First-principles data

ScPS4 [P-1] by r2SCAN+rVV10 → cell volume 263.5 Å³, number of atoms in the cell 12